Simulation summary

Compound	Space group	Functional	Remark	Result
ZnCdHg2S4	I-42m	HSE06	-	net magnetic moment 0.00 μB/formula unit
half-Heusler MnNiSb	-	LDA	-	net magnetic moment 3.97 μB per formula unit
AlZnMn2	P4/mmm	r²SCAN	-	net moment 0.00 μB/formula unit
VPdPt2	P4/mmm	r²SCAN	-	magnetic moment 1.3 μB per formula unit
Mn5Na4O12	P-3	r²SCAN	another spin order may be lower	magnetic moment per formula unit 14.99 μB
W7Ta4O31	Cm	r²SCAN	-	total spin moment per formula unit 0.00 μB
Ta3W5	Im-3m	revTPSS	-	net moment 0.00 μB/formula unit
MnVO4	Cmmm	PBEsol	-	magnetic moment per formula unit 3.16 μB